DFT results

With VASP (PBEsol with hybrid band edges), we obtain for calcium-doped CuScO2 with a dopant concentration of 10^18.1 cm⁻³, annealed at 600 °C after growth at 600 °C, an anion share of 0.2, a copper share of 0.5 and a hydrogen partial pressure of 10^−1.5 bar (remark: hydrogen from H2 or its compound with the anion, whichever gives it the lower chemical potential) a log10 of the holes per cm³ of 17.35, a log10 of the compensating charge per cm³ of 16.66 and a supersaturation of -0.152 eV.

With VASP (PBEsol with hybrid band edges), we obtain for a doped diamond (C) sample (dopant B, dopant density 10^20.37/cm³, growth temp. 1700 °C) a log10 of the holes per cm³ of 19.10, a log10 of the solubility per cm³ of 19.76 and a supersaturation of 0.462 eV.

With our DFT code (r2SCAN), we obtain for 500 °C-grown Si with 10^20/cm³ Ga doping a log10 of the holes per cm³ of 20.00 and a supersaturation of 0.312 eV.

With our DFT code (r2SCAN), we obtain for InAs, doped with 10^19.38 cm⁻³ Zn, grown at 900 °C with anion share 1 and 10^−1 bar of hydrogen, annealed at 450 °C a log10 of the holes per cm³ of 19.38, a log10 of the compensating charge per cm³ of 17.58, a log10 of the solubility per cm³ of 20.07 and a supersaturation of -0.306 eV.

Calculations on WSe2 with Nb impurities at 10^20.51 cm⁻³, grown at 1100 °C under conditions corresponding to 0.55 on a scale from anion-poor (0) to anion-rich (1) with HSE06 defect energies in mass action yield a log10 of the holes per cm³ of 20.51, a log10 of the solubility per cm³ of 21.03 and a supersaturation of -0.347 eV.

Calculations on GaP–GaAs alloy (40% GaAs) doped with Be to 10^18.8 cm⁻³ and grown at 1000 °C, anion share 0.4 and a hydrogen partial pressure of 10^0 bar with VASP (PBEsol) yield a log10 of the holes per cm³ of 18.80, a log10 of the solubility per cm³ of 20.67 and a supersaturation of -0.869 eV.

Calculations on 3C-SiC, doped with 10^17 cm⁻³ Ga, grown at 2000 °C with anion share 1 with VASP (PBEsol) yield a log10 of the holes per cm³ of 16.95, a log10 of the compensating charge per cm³ of 15.27 and a supersaturation of -1.08 eV.

With HSE (33% exact exchange) defect energies in mass action, we obtain for GaAs–AlAs alloy (40% AlAs) doped with Mg to 10^18.2 cm⁻³, grown at 500 °C, anion share 0.85 and a hydrogen partial pressure of 10^−1 bar, with a post-growth anneal at 400 °C a log10 of the holes per cm³ of 18.03, a log10 of the compensating charge per cm³ of 15.88 and a supersaturation of 0.218 eV.

With VASP (PBEsol with hybrid band edges), we obtain for Ge, doped with 10^20.2 cm⁻³ Al, grown at 750 °C a log10 of the holes per cm³ of 20.20, an acceptor level of 0.00694 eV and a supersaturation of -0.0561 eV.

Calculations on SnSe with Na impurities at 10^18.68 cm⁻³, grown at 340 °C under conditions corresponding to 1 on a scale from anion-poor (0) to anion-rich (1) with HSE (33% exact exchange) defect energies in mass action yield a log10 of the holes per cm³ of 18.70, a log10 of the compensating charge per cm³ of 13.03 and a supersaturation of -0.0705 eV.

With VASP (PBEsol with hybrid band edges), we obtain for a crystal of WS2 with niobium doping of 10^20.5 per cm³, thermally annealed at 425 °C following 1100 °C growth at anion share 0.85 under hydrogen at 10^−3.5 bar (remark: hydrogen from H2 or its compound with the anion, whichever gives it the lower chemical potential) a log10 of the holes per cm³ of 20.50, an acceptor level of 0.186 eV and a supersaturation of -0.0255 eV.

With VASP (PBEsol with hybrid band edges), we obtain for 4H-SiC:Al ([Al] = 10^18.5 cm⁻³, growth temperature 2200 °C, anion share 1) a log10 of the holes per cm³ of 16.22, a log10 of the compensating charge per cm³ of 15.18 and a supersaturation of -1.46 eV.

With VASP (PBEsol with hybrid band edges), we obtain for WS2 with 25% MoS2, doped with 10^16 cm⁻³ Nb, grown at 1025 °C with anion share 1 a log10 of the holes per cm³ of 15.69, a log10 of the solubility per cm³ of 20.42 and a supersaturation of -1.78 eV.

With our DFT code (r2SCAN), we obtain for SnS with Na impurities at 10^19.3 cm⁻³, grown at 420 °C under conditions corresponding to 1 on a scale from anion-poor (0) to anion-rich (1) a log10 of the holes per cm³ of 19.88, an acceptor level of 0.00141 eV, a log10 of the compensating charge per cm³ of 12.37 and a supersaturation of -0.260 eV.

With VASP (PBEsol), we obtain for BP with Be impurities at 10^20.37 cm⁻³, grown at 1100 °C under conditions corresponding to 1 on a scale from anion-poor (0) to anion-rich (1) a log10 of the holes per cm³ of 20.37, an acceptor level of 0.0710 eV, a log10 of the solubility per cm³ of 18.76 and a supersaturation of 0.777 eV.

With VASP (PBEsol), we obtain for GaP–AlP alloy (5% AlP) doped with Zn to 10^15.15 cm⁻³, grown at 475 °C, anion share 0.55 and a hydrogen partial pressure of 10^−1 bar, with a post-growth anneal at 475 °C a log10 of the holes per cm³ of 15.15, a log10 of the solubility per cm³ of 19.47 and a supersaturation of -1.15 eV.

With HSE (25% exact exchange in Si, 33% in Ge) defect energies with mass action, we obtain for Ge, doped with 10^20.22 cm⁻³ Ga, grown at 600 °C a log10 of the holes per cm³ of 20.22.

Calculations on GaAs, doped with 10^20.64 cm⁻³ Zn, grown at 1000 °C with anion share 0.7 with VASP (PBEsol) yield a log10 of the holes per cm³ of 20.64, a log10 of the compensating charge per cm³ of 17.48, a log10 of the solubility per cm³ of 20.94 and a supersaturation of -0.226 eV.

With HSE (33% exact exchange) defect energies in mass action, we obtain for GaSb with Cd impurities at 10^19 cm⁻³, grown at 525 °C under conditions corresponding to 0.91 on a scale from anion-poor (0) to anion-rich (1) a log10 of the holes per cm³ of 19.00, a log10 of the compensating charge per cm³ of 14.87, a log10 of the solubility per cm³ of 19.79 and a supersaturation of -0.288 eV.

With our DFT code (r2SCAN), we obtain for CuGaO2:Mg (N_Mg = 10^20.65 cm⁻³, T_growth = 1100 °C, anion share = 0.8, Cu share = 1) a log10 of the holes per cm³ of 20.27, a log10 of the compensating charge per cm³ of 15.92 and a supersaturation of -0.544 eV.

With our DFT code (r2SCAN), we obtain for GaSb with Mg impurities at 10^18.82 cm⁻³, grown at 700 °C under conditions corresponding to 0.6 on a scale from anion-poor (0) to anion-rich (1) a log10 of the holes per cm³ of 18.92, an acceptor level of 0.0102 eV, a log10 of the compensating charge per cm³ of 13.06 and a supersaturation of -0.404 eV.

Calculations on GaSb, doped with 10^20.54 cm⁻³ Be, grown at 700 °C with anion share 1 with VASP (PBEsol) yield a log10 of the holes per cm³ of 20.54.

Calculations on BP with Be impurities at 10^19.6 cm⁻³, grown at 1100 °C under conditions corresponding to 0 on a scale from anion-poor (0) to anion-rich (1) with HSE (25% exact exchange, 33% in cubic BN) defect energies in mass action yield a log10 of the holes per cm³ of 19.58 and a supersaturation of 0.364 eV.

Calculations on MoS2 with Nb impurities at 10^19.8 cm⁻³, grown at 1100 °C under conditions corresponding to 1 on a scale from anion-poor (0) to anion-rich (1) with VASP (PBEsol with hybrid band edges) yield a log10 of the holes per cm³ of 18.65, a log10 of the solubility per cm³ of 20.48 and a supersaturation of -0.527 eV.